Calculated properties

Crystal	Symmetry	Case	Theory	Remark	Result
Mo2AlC MAX phase	-	-	PBEsol+DMFT at 600 K with a fixed double counting, paramagnetic	-	paramagnet's gap by DMFT 0.0 eV; mass enhancement by DMFT 1.12; electronic heat capacity coefficient γ by DMFT, per formula unit 5.0 mJ/(mol K²); largest instantaneous local moment along one axis by DMFT 1.75 μB; paramagnet's largest lasting local moment along one axis by DMFT 0.07 μB
ScPd2In7	I4/mmm	-	r2SCAN meta-GGA	-	interband ε2 (0.5 eV) 68; interband ε2 (0.75 eV) 43; interband ε2 (1 eV) 36; interband ε2 (1.25 eV) 31; interband ε2 (1.5 eV) 33; interband ε2 (2 eV) 27
Mg4ZnSe5	I-4m2	-	DFT (PBEsol)	-	birefringence (extraordinary less ordinary index) -0.030
MnRh6Pd	P4/mmm	-	r2SCAN meta-GGA	-	electrons per atom (filled shells, Mn 3d) 5.5; band centre from the Fermi level (filled shells, Mn 3d) -2.94 eV; electrons per atom (filled shells, Rh 4d) 8.2; band centre from the Fermi level (filled shells, Rh 4d) -2.82 eV; electrons per atom (filled shells, Pd 4d) 9.1; band centre from the Fermi level (filled shells, Pd 4d) -3.49 eV
a-HfSiO4 with a crystalline IrNi overlayer, interfacial oxygen 4.5 nm⁻²	-	-	r²SCAN with HSE06 band edges	a learned potential made the glass; doubtful	hole barrier 2.91 eV
Cu2Ga2Se7Cl8	C2/c	-	r²SCAN+rVV10	-	hole density of states mass 5.3 m_e; effective density of valence states at 300 K 3e+20 per cm³; distance to the next valence band 0.00 eV
AlBN2	Pmn21	-	DFT (PBEsol)	-	computed smallest direct gap 4.474 eV
BaLu2PdO5	P4/mbm	-	HSE06 hybrid DFT	-	computed band gap 3.70 eV
KCoInCl6	C2	-	r²SCAN+U+rVV10 shifted to the HSE06 gap	-	onset of direct absorption at 1 per μm 4.57 eV; computed onset above band gap 0.12 eV; onset of direct absorption at 10 per μm 5.73 eV; direct absorption at 589 nm 0.00 per μm; efficiency of an ideal solar cell 0.5 μm thick by direct absorption 0.0 %
Li3LuP2	P-3m1	-	r2SCAN meta-GGA	-	electron mass (in the ab plane) 0.31 m_e; electron mass (along c) 0.48 m_e
HfS2 (0001) with a LaGa2 (0001) overlayer	-	-	r²SCAN+rVV10	-	shortest distance across 2.71 Å; interface dipole -1.84 eV
amorphous Y-Si-Al-O (cation ratio Y:Si:Al = 36:34:30)	-	-	a learned potential	-	density 3.615 g/cm³; number density 76.114 atoms/nm³; mean coordination of the cations 5.025
LiBiOSe	P4/nmm	-	r²SCAN+D3(BJ)	-	formation energy -1.22 eV per atom
1T-PtS2	P-3m1	-	r²SCAN+rVV10	-	computed least direct gap 1.03 eV
Ca2Au2Al	C2/c	-	r2SCAN meta-GGA	-	magnetic moment 0.00 μB per atom
Sr3In2P4	Pnnm	indium vacancy (VIn)	r²SCAN+rVV10 with HSE06 band edges	-	transition level above valence band (+2/+1) 0.12 eV; transition level below conduction band (+2/+1) 1.21 eV
Ba2ULi2S5	C2/m	-	DFT (PBEsol)	-	shear modulus (Hill average) 23.96 GPa; Young's modulus (Hill average) 60.45 GPa; largest spin moment on one atom 1.755 μB; Poisson's ratio (Hill average) 0.262; longitudinal speed of sound in a polycrystal 3.901 km/s; transverse speed of sound in a polycrystal 2.216 km/s
RbClO2	Cmcm	-	r2SCAN meta-GGA	-	electron density of states mass 1.9 m_e; effective density of conduction states at 300 K 6.3e+19 per cm³; distance to the next conduction band 0.00 eV; hole mass 2.2 m_e; hole density of states mass 2.1 m_e; effective density of valence states at 300 K 7.7e+19 per cm³
SrLaPd4Sn2	P-6m2	-	r2SCAN meta-GGA	-	interband ε2 (3 eV) 7.5; interband ε2 (5 eV) 5.9
Sr6CdSn(BO3)6	R-3	-	r2SCAN meta-GGA	-	field gradient Vzz (Sr) 6.76 ×10²¹ V/m²; field gradient's asymmetry (Sr) 0.66; quadrupole coupling size (Sr) 49.8 MHz; highest NQR line (Sr) 8.00 MHz; field gradient Vzz (Cd) -3.86 ×10²¹ V/m²; field gradient's asymmetry (Cd) 0.00
Sr2AgZn7	P-4m2	-	r2SCAN meta-GGA	-	width of hyperbolic range 0.00 eV; mean interband ε2 from 800 to 2500 nm 37
Mg2Hg2TeSe3	Fmm2	-	MS0	-	formation energy -0.74 eV per atom
Nb3Ru3Ge2Si	P31m	-	r2SCAN meta-GGA	-	mean Bader basin volume (Nb) 13.9 Å³; mean Bader basin volume (Ru) 16.9 Å³; mean Bader basin volume (Ge) 16.3 Å³; mean Bader basin volume (Si) 11.5 Å³
Zn5In2Te8	I-4m2	-	a search for surface states (r²SCAN+rVV10)	may differ on a face or cut of like energy	computed reach of empty surface states into the gap 0.00 eV; computed reach of filled surface states into the gap 0.00 eV; computed part of the gap that surface states fill 0.00 eV